Crystal  Symmetry  Method  Result
SrUHfS6  P-31c  r2SCAN+rVV10  mean Bader charge on strontium atoms 1.60 e; mean Bader charge on uranium atoms 2.20 e; mean Bader charge on hafnium atoms 2.25 e; mean Bader charge on sulfur atoms -1.01 e
Ag5Au  Amm2  r2SCAN  mean Bader charge on silver atoms 0.06 e; mean Bader charge on gold atoms -0.30 e
NaCr3O8  C2/m  r2SCAN+U  mean Bader charge on sodium atoms 0.91 e; mean Bader charge on chromium atoms 2.14 e; mean Bader charge on oxygen atoms -0.92 e
C26H18Cl6N2O2  P-1  r2SCAN+rVV10  mean Bader charge on carbon atoms 0.17 e; mean Bader charge on hydrogen atoms 0.09 e; mean Bader charge on oxygen atoms -1.14 e; mean Bader charge on nitrogen atoms -1.27 e; mean Bader charge on chlorine atoms -0.19 e
K3Ce2VS6  C2/m  r2SCAN+rVV10  mean Bader charge on potassium atoms 0.80 e; mean Bader charge on cerium atoms 1.93 e; mean Bader charge on vanadium atoms 1.41 e; mean Bader charge on sulfur atoms -1.28 e
Zr2Sb2S7  Imm2  r2SCAN+rVV10  mean Bader charge on zirconium atoms 2.12 e; mean Bader charge on antimony atoms 1.22 e; mean Bader charge on sulfur atoms -0.95 e
CrFeP2  Pmc2_1  r2SCAN  mean Bader charge on chromium atoms 0.91 e; mean Bader charge on iron atoms 0.44 e; mean Bader charge on phosphorus atoms -0.67 e
HoMg  Pm-3m  r2SCAN  mean Bader charge on holmium atoms 0.70 e; mean Bader charge on magnesium atoms -0.70 e